First-principles data

Calculations on triclinic HgPSe₂S (#2) with rev-vdW-DF2 yield a magnetic moment per formula unit of 0.00 μB.
Calculations on Ce2Co4GeP3 (P-4m2) with DFT (r2SCAN) yield a magnetic moment per formula unit of 0.96 μB.
Calculations on monoclinic OsCsO₃N (#12) with DFT (PBE) yield a magnetic moment per formula unit of 0.00 μB.
Calculations on orthorhombic Fe₃Te (#59) with DFT (r2SCAN) (remark: the magnetic order is undecided) yield a magnetic moment per formula unit of 8.19 μB.
Calculations on Mn3O4 (I41/a) with r2SCAN+U yield a magnetic moment per formula unit of 0.00 μB.
With r2SCAN+rVV10, we obtain for tetragonal Be₂Os₂La₂Ca (#139) a magnetic moment per formula unit of 0.00 μB.
Calculations on hexagonal Nb₇Ti₃Ge₆ (#189) with DFT (r2SCAN) (remark: the magnetic order is undecided) yield a magnetic moment per formula unit of 2.28 μB.
Calculations on ZrTiFe2H2 (Amm2) with DFT (PBE) (remark: another spin order may be lower) yield a magnetic moment per formula unit of 0.57 μB.
With DFT (PBEsol), we obtain for Co3CuAl2 (P4mm) (remark: another spin order may be lower) a magnetic moment per formula unit of 2.47 μB.
With DFT (r2SCAN), we obtain for P2TeO7 (P1) a magnetic moment per formula unit of 0.00 μB.
With DFT (r2SCAN), we obtain for hexagonal Ni₅Mn (#189) a magnetic moment per formula unit of 6.98 μB.
With rev-vdW-DF2, we obtain for triclinic GeC₁₁F₂₄ (#1) a magnetic moment per formula unit of 0.00 μB.
With DFT (r2SCAN), we obtain for Pd15PtCu4 (P4/mmm) a magnetic moment per formula unit of 2.76 μB.
With DFT (r2SCAN), we obtain for Ag2AuGe2Si3P6 (Cm) a magnetic moment per formula unit of 0.00 μB.
Calculations on orthorhombic RuNiW (#38) with DFT (r2SCAN) yield a magnetic moment per formula unit of 0.00 μB.
Calculations on tetragonal Co₂YAs₂ (#139) with DFT (PBEsol) yield a magnetic moment per formula unit of 1.44 μB.